{"formula": "monoclinic HfZr4C5", "sg": "C2/m, No. 12", "case": "tungsten dopant on a zirconium site (site 1 of 2), 1-in-12 replacement", "xc": "TM", "DOS near EF (about ±0.4 eV) [states/eV per atom]": 0.196}